{"compound": "TiPt2Cu", "space_group": "I4/mmm", "method": "MACE-MPA-0 (machine-learned potential)", "cell volume V (Z = 2) [Å³]": 116.3, "volume per atom [Å³]": 14.54}
{"compound": "β-AgMgSb", "space_group": "P4/nmm", "method": "DFT (PBEsol)", "unit cell volume [Å³]": 129.6, "number of atoms in the cell": 6}
{"compound": "KSmO2", "space_group": "R-3m", "method": "MACE-MPA-0 (machine-learned potential)", "volume of the unit cell (hexagonal axes, Z = 3) [Å³]": 211.9}
{"compound": "PdTe2", "space_group": "P-3m1", "method": "rev-vdW-DF2", "volume of the unit cell (3 atoms) [Å³]": 74.16}